Simulation summary

At the PBEsol level, Rb2Zn3GeAs4 [C222] shows a unit cell volume (20 atoms) of 481.6 Å³.
At the optB88-vdW level, BaWF6 [R-3m] (remark: doubtful: it relaxed to a cell whose proportions differ from the given one's by over 8%) shows a cell volume V (hexagonal axes) of 365.3 Å³ and a number of atoms in the cell of 24.
According to HSE06, Pt5InAl4 [P4/mmm] has a unit cell volume of 151.0 Å³ and a number of formula units Z of 1.
At the r2SCAN level, BaSrCaFeO6 [F-43m] shows a conventional cell volume (Z = 4) of 539.4 Å³.
At the HSE06 level, CsBr2 [C2/m] shows a volume of the conventional unit cell of 579.4 Å³ and a number of atoms in the cell of 12.
According to PBEsol, MgHgZn2O4 [Ima2] has a volume of the unit cell (32 atoms) of 439.0 Å³.
At the TPSS level, θ-TaN [P-6m2] shows a conventional cell volume of 21.79 Å³, a number of atoms in the cell of 2 and a volume per atom of 10.89 Å³.
At the SCAN+rVV10 level, LiGa3As2Te2 [P-4m2] shows a cell volume V (8 atoms) of 205.2 Å³.
At the r2SCAN+rVV10 level, K2SnSe3 [Cmce] shows a unit-cell volume (48 atoms) of 1408 Å³.
According to r2SCAN, Pb2LaTaO6 [R-3] has a unit-cell volume (hexagonal axes, 30 atoms) of 466.8 Å³ and a volume per atom of 15.56 Å³.
At the LDA level, nickel(II) oxide [Fm-3m] (remark: not the ground state; doubtful) shows a unit cell volume (8 atoms) of 66.28 Å³.
At the mBEEF level, BaTeSe2 [P4mm] shows a cell volume of 130.0 Å³ and a number of atoms in the cell of 4.
At the r2SCAN level, LiAlSi3O8 [P-4] shows a unit-cell volume of 163.7 Å³ and a number of atoms in the cell of 13.
At the SevenNet-0+D3(BJ) (machine-learned potential) level, Cs2CdS2O6 [R-3m] shows a volume of the unit cell (hexagonal axes) of 572.1 Å³ and a number of atoms in the cell of 33.
At the PET-OMat-S (machine-learned potential) level, Ti4VC5 [R-3m] shows a volume of the unit cell (hexagonal axes, 30 atoms) of 298.1 Å³.
At the PBE level, Y3Fe8Ga3Sn [P6_3mc] shows a volume of the conventional unit cell (30 atoms) of 484.8 Å³ and a volume per atom of 16.16 Å³.
At the r2SCAN+rVV10 level, K2TlCl3 [Immm] shows a unit cell volume of 371.4 Å³ and a number of atoms in the cell of 12.
At the LDA level, Ge2Si3 [R-3m] shows a volume of the unit cell (hexagonal axes) of 611.5 Å³ and a number of formula units Z of 6.
At the r2SCAN+U+rVV10 level, K2CdCrCl6 [P2_1/c] shows a unit cell volume of 500.4 Å³ and a number of formula units Z of 2.
At the PBEsol level, LiDyPd4 [F-43m] shows a unit-cell volume (24 atoms) of 412.3 Å³.
According to r2SCAN, BaIr3Zn2 [P6/mmm] has a conventional cell volume of 108.6 Å³ and a number of atoms in the cell of 6.
According to HSE06, Ru2B [P4_2/mnm] has a conventional cell volume of 74.46 Å³, a number of formula units Z of 2 and a volume per atom of 12.41 Å³.
According to PBEsol, L12 Pt3Ge has a unit cell volume (4 atoms) of 60.00 Å³.
According to LDA, Bi2AsS [R-3m] has a unit cell volume (hexagonal axes, 12 atoms) of 301.9 Å³.